According to PET-OMAD-S (machine-learned potential), rhombohedral GaZnPdCa (R3m) has a volume of the unit cell (hexagonal axes, Z = 3) of 241.0 Å³. According to LDA, orthorhombic PdNbSi (Pnma) has a volume of the unit cell (12 atoms) of 174.4 Å³. At the r2SCAN+rVV10 level, monoclinic Ta6IrNi11Te12 (Cm) shows a volume of the unit cell of 1195 Å³ and a number of formula units Z of 2. According to LDA, monoclinic NaSbS2 (C2/c) has a volume of the unit cell of 347.4 Å³, a number of atoms in the cell of 16 and a volume per atom of 21.71 Å³. At the vdW-DF2 level, monoclinic InAlSe2 (Cm) shows a volume of the unit cell of 487.2 Å³ and a number of formula units Z of 4. At the r2SCAN level, monoclinic Ga3AlN3As (Cm) shows a volume of the unit cell (16 atoms) of 216.7 Å³. According to HSE06, monoclinic IrCdKCl6 (C2) has a volume of the unit cell of 514.1 Å³ and a number of formula units Z of 2. According to N12-SX, NbS (P-6m2) has a volume of the unit cell (2 atoms) of 30.22 Å³ and a volume per atom of 15.11 Å³. According to r2SCAN+rVV10, GdTeAt (Pmmn) has a volume of the unit cell (Z = 2) of 241.0 Å³. According to HSE06, tetragonal MnMg4Se4Te (I-4) has a volume of the unit cell (20 atoms) of 552.7 Å³. According to r2SCAN, monoclinic GaIr2 (Pm) has a volume of the unit cell (Z = 6) of 253.3 Å³. According to vdW-DF3-opt2, YCo3B2 (P6/mmm) has a volume of the unit cell of 64.26 Å³ and a number of formula units Z of 1. At the PBEsol+D3(BJ) level, rhombohedral Al2MgS4 (R-3m) shows a volume of the unit cell (hexagonal axes) of 410.6 Å³, a number of formula units Z of 3 and a volume per atom of 19.55 Å³. According to PET-OMat-S (machine-learned potential), Au2GaSn2Sb (P-4m2) has a volume of the unit cell (6 atoms) of 149.5 Å³. According to rVV10, Co2Si (Pnma) has a volume of the unit cell of 129.2 Å³ and a number of formula units Z of 4. At the PET-OMat-S (machine-learned potential) level, Na3As-type Li3P shows a volume of the unit cell of 116.9 Å³ and a number of formula units Z of 2.